monoclinic LuGaZrSn₄O₁₃ (space group C2/m) | HSE | unit cell volume: 1021 Å³ | number of formula units Z: 4 | volume per atom: 12.76 Å³